1. LaPd5P (lanthanum palladium phosphide) (P4/mmm, No. 123): optB88-vdW unit-cell volume (Z = 1) 124.5 Å³, volume per atom 17.79 Å³
2. In5GaP6 (P3m1): r²SCAN unit-cell volume (12 atoms) 297.8 Å³
3. rock-salt YBi (Fm-3m): PET-OMat-S (machine-learned potential) unit-cell volume 254.9 Å³, number of atoms in the cell 8
4. Gd2NbO5 (gadolinium niobium oxide) (P2/c, No. 13): r²SCAN unit-cell volume 232.6 Å³, number of formula units Z 2
5. tungsten (W) (Im-3m, No. 229): AM05 unit-cell volume (2 atoms) 31.48 Å³, volume per atom 15.74 Å³
6. PdRuGeSi (Pmn21, No. 31): GGA-PBEsol unit-cell volume (8 atoms) 115.0 Å³
7. NdFeSi3 (neodymium iron silicide) (Fmm2, No. 42): r²SCAN unit-cell volume 325.6 Å³, number of formula units Z 4
8. Fe3Co2Ni3 (P4mm): SevenNet-l3i5 (machine-learned potential) unit-cell volume 85.27 Å³, number of formula units Z 1